Simulation summary

InGaAlAs3 [Cc]; r2SCAN; formation energy per atom -0.48 eV/atom
wurtzite-stannite Cu2HgGeS4 [Pmn2_1, No. 31], (010) surface, top layer 2 S, then 2 Cu; r2SCAN; surface energy γ 0.23 J/m²
akimotoite (magnesium metasilicate), Vac_O; r²SCAN with HSE06 band edges; double acceptor level (-/2-) above E_v 8.00 eV; double acceptor level (-/2-) below E_c 0.14 eV
α-hafnium oxyphosphate [C2/m, No. 12], (20-1) surface, top layer O, then O and P; r2SCAN; filled surface-state level above E_v 0.56 eV; tensile surface stress τ averaged over in-plane directions 1.6 N/m